{"compound": "Suzuki-type Li6MgBr8", "space_group": "Fm-3m, no. 225", "method": "derived from VASP (r2SCAN) and from the RPA on formation and cohesion (on r2SCAN's orbitals)", "RPA correction to the DFT formation energy [eV atom⁻¹]": -0.041}
{"compound": "HfVF6", "space_group": "Fm-3m, no. 225", "method": "derived from our DFT code (r2SCAN) and from the RPA on formation and cohesion (on r2SCAN's orbitals)", "RPA correction to the DFT formation energy [eV atom⁻¹]": 0.18}